Calculated properties

[PET-MAD-S 1.6 (machine-learned potential)] IrCu2Al3 in Fmm2: cell volume = 328.7 Å³, number of atoms in the cell = 24
[DFT (LDA)] ordered Sn0.5Ge0.5Se0.5Te0.5 in Pmm2: unit-cell volume = 107.6 Å³, number of atoms in the cell = 4
[PET-OMat-S (machine-learned potential)] Co4 Cr1 in I4/m: unit-cell volume (Z = 2) = 108.7 Å³
[DFT (r2SCAN)] O1 Si3 Y1 in P-3m1: unit-cell volume = 183.5 Å³, number of atoms in the cell = 10